{"formula": "chalcopyrite silver indium telluride", "xc": "r²SCAN", "cell volume V (16 atoms) [Å³]": 545.4, "volume per atom [Å³]": 34.09}
{"formula": "LiAlSiO4", "sg": "R3", "xc": "r²SCAN", "cell volume V (hexagonal axes) [Å³]": 294.6, "number of atoms in the cell": 21, "volume per atom [Å³]": 14.03}
{"formula": "tin monosulfide", "sg": "#129", "xc": "LDA", "cell volume V (Z = 2) [Å³]": 94.72}
{"formula": "Ba2PbWO6", "sg": "#87", "xc": "r²SCAN", "cell volume V (Z = 2) [Å³]": 323.1}
{"formula": "Hf2CSe MAX phase", "xc": "PET-MAD-S 1.6 (machine-learned potential)", "cell volume V (8 atoms) [Å³]": 126.2}
{"formula": "YInAl2As4", "sg": "#123", "xc": "r²SCAN", "cell volume V (Z = 1) [Å³]": 171.9}
{"formula": "Pt3PdTe8", "sg": "#166", "xc": "r²SCAN+D3(BJ)", "cell volume V (hexagonal axes) [Å³]": 960.5, "number of formula units Z": 3, "volume per atom [Å³]": 26.68}
{"formula": "aluminum phosphate", "sg": "#5", "xc": "r²SCAN", "cell volume V [Å³]": 1164, "number of atoms in the cell": 72}
{"formula": "K2CuPt2O6", "sg": "#12", "xc": "r²SCAN", "cell volume V (22 atoms) [Å³]": 305.4}
{"formula": "BaSrS4", "sg": "#125", "xc": "r²SCAN", "cell volume V [Å³]": 309.8, "number of formula units Z": 2}
{"formula": "PdCu2F5", "sg": "C2/m", "xc": "SevenNet-l3i5 (machine-learned potential)", "cell volume V (16 atoms) [Å³]": 239.4, "volume per atom [Å³]": 14.96}
{"formula": "Sr4ZnCdAs4", "sg": "#8", "xc": "PET-OMat-S (machine-learned potential)", "cell volume V [Å³]": 574.0, "number of formula units Z": 2}
{"formula": "ZrI3", "sg": "Pmmn", "xc": "r²SCAN+D4", "cell volume V (16 atoms) [Å³]": 636.2, "volume per atom [Å³]": 39.76}
{"formula": "Nd2TeS2", "sg": "#62", "xc": "r²SCAN+rVV10", "cell volume V [Å³]": 526.0, "number of atoms in the cell": 20, "volume per atom [Å³]": 26.30}
{"formula": "LiHg2AlSe4", "sg": "#121", "xc": "PET-OMat-S (machine-learned potential)", "cell volume V [Å³]": 433.5, "number of formula units Z": 2, "volume per atom [Å³]": 27.09}
{"formula": "PbHgS2", "sg": "#166", "xc": "r²SCAN", "cell volume V (hexagonal axes, Z = 3) [Å³]": 283.8, "volume per atom [Å³]": 23.65}
{"formula": "La4NiPt3Bi4", "sg": "P-43m", "xc": "MACE-MPA-0 (machine-learned potential)", "cell volume V (Z = 1) [Å³]": 327.7, "volume per atom [Å³]": 27.31}
{"formula": "LuZrCdTl5", "sg": "#47", "xc": "r²SCAN", "cell volume V (8 atoms) [Å³]": 194.5, "volume per atom [Å³]": 24.31}
{"formula": "Mn2WSi", "sg": "Fm-3m", "xc": "r²SCAN", "cell volume V (Z = 4) [Å³]": 190.1}
{"formula": "LaSc2Mg3", "sg": "#123", "xc": "LDA", "cell volume V (Z = 1) [Å³]": 146.9}
{"formula": "KCuC2", "sg": "#131", "xc": "r²SCAN", "cell volume V [Å³]": 180.1, "number of atoms in the cell": 8}
{"formula": "Cd4SSe3", "sg": "#160", "xc": "Stillinger-Weber (force field)", "cell volume V (hexagonal axes, 24 atoms) [Å³]": 646.8, "volume per atom [Å³]": 26.95}
{"formula": "TcAsS", "sg": "#2", "xc": "r²SCAN", "cell volume V (Z = 4) [Å³]": 223.8}
{"formula": "CrRuZn2", "sg": "#99", "xc": "r²SCAN", "cell volume V (4 atoms) [Å³]": 53.92, "volume per atom [Å³]": 13.48}